Simulation summary

Formula  Theory  Ideal work of separation [J m-2]  Shortest nearest-neighbor distance across the interface [Å]  Interface dipole barrier [eV]
rhombohedral LaAlO$_3$(11$\bar{2}$0) on an AlInAs$_2$(100) [zincblende (110)] substrate  r²SCAN+rVV10  1.20  1.79  -1.09
F-43m BAs(110) on Pca21 HfO2(100)  r²SCAN+rVV10  1.13  1.44  0.92